| Compound | Symmetry | Method | Result |
|---|---|---|---|
| triclinic SnFeF₄ | P1̄, no. 2 | r2SCAN+U | hole mass 4° off [11̄0] 18 m_e |
| AcHI2 | R3m | r2SCAN+rVV10 | hole effective mass in the ab plane 1.7 m_e; hole eff. mass (c direction) 2.9 m_e |
| CaSn2S5 | P-1 | r2SCAN+rVV10 | hole effective mass at 17° from the normal to the ab plane 0.41 m_e; m_h* (19° from b) 2.0 m_e; hole mass 26° off [110] 4.4 m_e |
| trigonal FeNiKF₆ | P312, no. 149 | r2SCAN+U | hole effective mass in the ab plane 33 m_e |